DFT results

HLE17 predicts that a neutral Sb self-interstitial (Sb(i)) in Ga3Hf3Sb3Ti7 [P-62m] (32-atom host supercell) has a density of states N(E) averaged over approximately EF ± 0.4 eV of 0.798 states/eV per atom.